Simulation summary

r2SCAN+rVV10 gives monoclinic Ba$_2$MgUS$_6$ (space group P2$_1$/c, #14) an energy above the hull (EAH) of 0.0 meV per atom, an E$_{coh}$ per atom of 5.01 eV/atom, a density of 4.81 g/cm³ and a SOC-corrected formation energy of -1.950 eV/atom.
r2SCAN+rVV10 predicts that rhombohedral calcium arsenide (Ca$_3$As$_2$) (space group R$\bar{3}$c, #167) has an energy above the hull (EAH) of 62 meV per atom, an E$_{coh}$ per atom of 3.87 eV/atom and a density of 2.92 g/cm³. As measured, Ca3As2 (phase not stated) has a density of 3.031 g/cm³ (298 K).
DFT-r2SCAN predicts that CrNb3Se6 (space group P1) has an energy above the hull (EAH) of 80 meV per atom, an E$_{coh}$ per atom of 4.74 eV/atom and a density of 6.35 g/cm³.
r2SCAN+rVV10 predicts that Rb3Ce2PuS6 (space group C2/m) has an energy above the hull (EAH) of 0.0 meV per atom, an E$_{coh}$ per atom of 4.85 eV/atom, a density of 4.61 g/cm³ and a SOC-corrected formation energy of -2.062 eV/atom.
DFT-r2SCAN gives orthorhombic Sb$_6$O$_{13}$ (space group Imm2, #44) an energy above the hull (EAH) of 55 meV per atom, an E$_{coh}$ per atom of 4.16 eV/atom, a density of 5.69 g/cm³ and a SOC-corrected formation energy of -1.399 eV/atom. When Sb6O13 (Fd-3m) is measured, the formation enthalpy is -2805.8 kJ/mol, or -1.5305 eV/atom (298 K).
r2SCAN+rVV10 gives monoclinic C$_{10}$H$_8$O$_6$Zn (space group C2/c, #15) an energy above the hull (EAH) of 234 meV per atom, an E$_{coh}$ per atom of 5.09 eV/atom and a density of 1.92 g/cm³.
DFT-r2SCAN gives monoclinic SrB$_3$O$_4$(OH)$_3$ (space group P2$_1$/c, #14) an energy above the hull (EAH) of 0.0 meV per atom, an E$_{coh}$ per atom of 5.66 eV/atom and a density of 2.98 g/cm³.
DFT-r2SCAN predicts that tetragonal Li$_2$TlGaO$_4$ (space group I$\bar{4}$2m, #121) has an energy above the hull (EAH) of 23 meV per atom, an E$_{coh}$ per atom of 4.15 eV/atom, a density of 6.15 g/cm³ and a SOC-corrected formation energy of -1.717 eV/atom.